Calculated properties

Ni3 Pd3 Te4 in Cm, monoclinic; r²SCAN; mass per unit volume: 9.20 g/cm^3; cohesive energy per atom: 3.76 eV atom⁻¹; density of states at the Fermi level: 0.70 per eV per atom